Computed values

Calculations on the (101) surface of Ti4Ga5 (I4/mmm) with r2SCAN yield a surface energy of 1.70 J/m².

Calculations on InGa (Pmmm) with r2SCAN yield a bare intraband plasma frequency ħω_p of 11.09 eV, a smallest principal Drude plasma energy ħω_p of 10.81 eV, a ħω of the lowest plasmon of 12.10 eV, a localized surface plasmon resonance quality factor −ε<sub>1</sub>/ε<sub>2</sub> at 633 nm of 2.4, a solar absorptance of an opaque sample of 10 % and a luminous transmittance T<sub>lum</sub> for a 10 nm thin film of 11 %.

Calculations on the 193Ir Mössbauer spectrum of CaIr<sub>4</sub>P<sub>3</sub> (P4/mmm) with r2SCAN yield an Ir isomer shift relative to Ir metal of -0.85 mm/s.

With r²SCAN+SOC, we obtain for electrons in BaTa2N4 (Cc) a thermopower at room temperature for a doping level of 1e+18 cm⁻³ of -629 μV K⁻¹, a thermopower at room temperature for a doping level of 1e+19 cm⁻³ of -432 μV K⁻¹, a thermopower at room temperature for a doping level of 1e+20 cm⁻³ of -246 μV K⁻¹ and a thermopower at room temperature for a doping level of 1e+21 cm⁻³ of -105 μV K⁻¹.

Calculations on Sc<sub>2</sub>SiS (R-3m) (at 300 K) with r2SCAN yield a 50% quantile of the κ<sub>L</sub>-weighted phonon frequency distribution for a 100 nm grain size of 144 cm⁻¹ and a 90% quantile of the κ<sub>L</sub>-weighted phonon frequency distribution for a 100 nm grain size of 222 cm⁻¹.

Calculations on Ba<sub>4</sub>Sb<sub>2</sub>O (P2<sub>1</sub>/m) with HSE06 yield a theoretical band gap E<sub>g</sub> of 1.43 eV.

Calculations on BaCaCo<sub>2</sub>Fe<sub>2</sub>O<sub>7</sub> (P1) with r²SCAN+U shifted to the HSE06 gap yield an index of refraction at 589 nm along a principal axis tilted 10° from b of 2.06, a 589 nm refractive index for polarization 46° off the c-axis of 2.08 and a 589 nm refractive index for polarization 45° off the c-axis of 2.10.

With r2SCAN, we obtain for Pd<sub>13</sub>S<sub>3</sub> (Fd-3m) a formation energy of -0.11 eV per atom.

With HSE06, we obtain for Li<sub>5</sub>HF<sub>4</sub> (R-3m) a theoretical band gap E<sub>g</sub> of 6.50 eV.

With r2SCAN, we obtain for Ba<sub>2</sub>CaBiO<sub>6</sub> (R-3) a resistivity–mean free path product along the worst axis of 54.0 ×10⁻¹⁶ Ω m² and a charge-current spin polarization P<sub>j</sub> of -100 %.

Calculations on a (0 1 0)-oriented MgCdTe<sub>2</sub> surface (Cm) (MgCdTe<sub>2</sub> termination above MgCdTe<sub>2</sub>, from the bulk band edges) with HSE06 yield a surface EA of 3.67 eV.

With r2SCAN, we obtain for Li<sub>2</sub>HgSe (Fm-3m) a formation energy of -0.80 eV per atom.

With r²SCAN+U, we obtain for Fe8Ti3O16 (Cc) a formation energy of -2.12 eV per atom.

With r²SCANh, we obtain for CsTlHg<sub>2</sub>Sb<sub>2</sub> (P-3m1) a theoretical band gap E<sub>g</sub> of 0.19 eV.

With r2SCAN, we obtain for Sr<sub>2</sub>Ni<sub>2</sub>Ir (C2/c) a resistivity–mean free path product along the worst axis of 35.9 ×10⁻¹⁶ Ω m².

Calculations on the (120) surface of HfMoCo2Si2 (Pmn21) with r2SCAN yield a non-dissociative N<sub>2</sub> adsorption energy with the r2SCAN functional of -1.09 eV.